Simulation summary

CaCu5-type lanthanum pentanickel | DFT-r2SCAN | magnetic moment: 1.79 μB per formula unit
Cu2NiO3 (P-1) | r2SCAN+U+rVV10 | magnetic moment: 0.00 μB per formula unit
MnRhPtSn (F4̄3m, no. 216) | DFT-HSE06 (remark: another spin order may be lower) | magnetic moment: 5.25 μB per formula unit
Cs₂BaP₂O₇ (R3̄m, no. 166) | DFT-HSE06 | magnetic moment: 0.00 μB per formula unit
Hf15SiO32 (P1) | r2SCAN+rVV10 | magnetic moment: 0.00 μB per formula unit
Li₂FeO₄ (I4̄2d, no. 122) | r2SCAN+U | magnetic moment: 0.00 μB per formula unit
Pd₃Tl₂Se₂ (R3̄m, no. 166) | DFT-r2SCAN | magnetic moment: 0.00 μB per formula unit
chalcopyrite CdGeAs2 (I-42d) | DFT-r2SCAN | magnetic moment: 0.00 μB per formula unit
Y2Ru3Al (P63/mmc) | DFT-r2SCAN | magnetic moment: 2.17 μB per formula unit
Ba₂MnTeO₆ (Fm3̄m, no. 225) | TM (remark: not the ground state) | magnetic moment: 5.0 μB per formula unit
KScPtSn (F4̄3m, no. 216) | DFT-r2SCAN | magnetic moment: 0.00 μB per formula unit
KBa3V4O12 (Pmmm) | DFT-r2SCAN (remark: another spin order may be lower) | magnetic moment: 3.0 μB per formula unit
ScMn6Zn2Ge4 (P6/mmm) | DFT-r2SCAN | magnetic moment: 0.00 μB per formula unit
Bi2MgS4 (Pnma) | DFT-r2SCAN | magnetic moment: 0.00 μB per formula unit
ZrFe6Ge4 (R-3m) | DFT-r2SCAN | magnetic moment: 0.00 μB per formula unit
V₂GaN MAX phase | DFT-r2SCAN | magnetic moment: 0.00 μB per formula unit
Bi₂GeSe₄ (R3̄m, no. 166) | r2SCAN+rVV10 | magnetic moment: 0.00 μB per formula unit
BeSc₂TiO₆ (Pnma, no. 62) | DFT-r2SCAN | magnetic moment: 0.00 μB per formula unit
rock-salt-derived Mg₂NbN₃ (C2/m, no. 12) | DFT-r2SCAN | magnetic moment: 0.00 μB per formula unit
Fe₂SbTe (P6̄m2, no. 187) | DFT-r2SCAN (remark: other calculations of this phase find no net moment) | magnetic moment: 3.46 μB per formula unit
FeCo₂Pt₅Ni₂ (P2/m, no. 10) | DFT-r2SCAN (remark: another spin order may be lower) | magnetic moment: 11.08 μB per formula unit
RhCo (R3̄m, no. 166) | PW91 (remark: not the ground state) | magnetic moment: 1.90 μB per formula unit
EuZnGe (P6₃/mmc, no. 194) | mBEEF | magnetic moment: 7.02 μB per formula unit
CsRbHfO₃ (Pnma, no. 62) | r2SCAN+rVV10 | magnetic moment: 0.00 μB per formula unit
Co₈In (I4/mmm, no. 139) | DFT-PBEsol | magnetic moment: 11.69 μB per formula unit
SnMoN (Pmc2₁, no. 26) | r2SCAN+rVV10 | magnetic moment: 0.00 μB per formula unit
Pb3Bi2Se6 (R-3m) | vdW-DF-cx | magnetic moment: 0.00 μB per formula unit
AlSe (R3m) | r2SCAN+rVV10 | magnetic moment: 0.00 μB per formula unit
aluminium orthophosphate-34 (R3̄, no. 148) | DFT-r2SCAN | magnetic moment: 0.00 μB per formula unit
Sm₄EuNi₃C (P2₁/m, no. 11) | DFT-r2SCAN (remark: 4f moments left out; the magnetic order is undecided) | magnetic moment: 0.00 μB per formula unit
Ni₃Rh₃O₈ (P4₃32, no. 212) | DFT-r2SCAN (remark: the magnetic order is undecided) | magnetic moment: 3.00 μB per formula unit
Hf₆Ga₃Ge₆SiTe₂ (Imm2, no. 44) | r2SCAN+rVV10 | magnetic moment: 0.00 μB per formula unit